Y5InAl4 in P4/mmm, No. 123 | r2SCAN | elastic modulus c11 83.4 GPa | elastic modulus c12 53.4 GPa | elastic modulus c13 57.9 GPa | elastic modulus c33 77.5 GPa | elastic modulus c44 64.1 GPa | elastic modulus c66 65.5 GPa
Gd11Ni4In9 in Cmmm, No. 65 | r2SCAN | E_form -0.6 eV per atom